With the study of a defect in HSE06 (with r2SCAN's lattice and size correction), we obtain for Fe on Si's site in SiB3 (space group Imma) a defect's donor level by HSE06, below the conduction-band bottom of 1.80 eV and a defect's deepest level by HSE06, from the nearer band edge of 0.97 eV.

With the study of a defect in HSE06 (with r2SCAN+rVV10's lattice and size correction), we obtain for the point defect Zr_Bi in smirnite (Bi2O2(TeO3)) a defect's donor level by HSE06, below the conduction-band bottom of 0.76 eV, a defect's acceptor level by HSE06, above the valence-band top of 2.54 eV and a defect's deepest level by HSE06, from the nearer band edge of 0.76 eV.

Calculations on the point defect Cl_Se in HfSe2 (space group P-3m1) with a hydrogen-like model (on r2SCAN+rVV10's band mass) (remark: a hydrogen-like estimate) yield a defect's donor level by HSE06, below the conduction-band bottom of 0.01 eV and a defect's deepest level by HSE06, from the nearer band edge of 0.01 eV.

Calculations on vanadium substituting for strontium in rock-salt SrO (space group Fm-3m) with the study of a defect in HSE06 (with r2SCAN's lattice and size correction) yield a defect's donor level by HSE06, below the conduction-band bottom of 1.69 eV and a defect's deepest level by HSE06, from the nearer band edge of 2.29 eV.

With the study of a defect in HSE06 (with r2SCAN's lattice and size correction), we obtain for Zn on Bi's site in Ca2Bi2O5 (space group P-1) a defect's donor level by HSE06, below the conduction-band bottom of 2.66 eV, a defect's acceptor level by HSE06, above the valence-band top of 1.23 eV and a defect's deepest level by HSE06, from the nearer band edge of 1.23 eV.

Calculations on the point defect Y_Ba in BaGe2O5 (space group Cmce) with a hydrogen-like model (on r2SCAN's band mass) (remark: a hydrogen-like estimate) yield a defect's donor level by HSE06, below the conduction-band bottom of 0.02 eV and a defect's deepest level by HSE06, from the nearer band edge of 0.02 eV.